Calculations on Ge3Si3N8 in Pm, No. 6 with DFT (PBEsol) yield a volume of the unit cell (14 atoms) of 159.4 Å³. Calculations on K2V2Br5Cl in Amm2, No. 38 with HISS (remark: not the ground state) yield a volume of the unit cell of 603.0 Å³ and a number of formula units Z of 2. With CHGNet 0.3.0 (machine-learned potential), we obtain for Ga2O3 in R-3, No. 148 a volume of the unit cell (hexagonal axes) of 318.1 Å³, a number of atoms in the cell of 30 and a volume per atom of 10.60 Å³. Calculations on In2TeSe in P-6m2 with r2SCAN+D3(BJ) yield a volume of the unit cell (8 atoms) of 261.0 Å³.